Simulation summary

Crystal; Space group; Case; Functional; Result
Cd2Pb2BiAs3; C2; on the lattice of Cd2Sn2BiAs3; DFT (PBEsol); wavenumber of the lowest-lying optical phonon at the Brillouin zone centre (negative if imaginary) 18.63 cm⁻¹
Ir5CuAl4; P4/mmm; -; DFT (PBEsol); bulk modulus B0 249 GPa
Ta6PtAl; Pm-3; -; DFT (r2SCAN); "σ_abs/V for a small spherical nanoparticle in water at λ = 400–700 nm 12 μm²/μm³; σ_abs/V for a small spherical nanoparticle in water at λ = 700–1350 nm 2.9 μm²/μm³"
CoNi2Bi2S2; C2/m; -; DFT (r2SCAN); "n(Co 3d) per atom summed over filled states 7.8; occupied Co 3d band center relative to the Fermi level -2.21 eV; n(Ni 3d) per atom summed over filled states 8.8; occupied Ni 3d band center relative to the Fermi level -2.32 eV; n(Bi 6s) per atom summed over filled states 1.9; occupied Bi 6s band center relative to the Fermi level -11.41 eV"
NaLaGa4S8; Fddd; -; DFT (r2SCAN); "shear modulus G 24.9 GPa; elastic modulus 61.8 GPa; Poisson's ratio 0.24; ρ 3.63 g/cm3; bulk modulus 39.0 GPa; universal anisotropy 0.52"
Pt4Al5Ge; Cmmm; -; DFT (PBEsol); theoretical VBM–CBM gap 0.0 eV
Ba2PuO5; C2/c; -; DFT (r2SCAN); ΔE to next VB (same spin) 0.10 eV
Hf3Cu4Si6; I4/mmm; -; DFT (r2SCAN); enthalpy of formation -0.5 eV/atom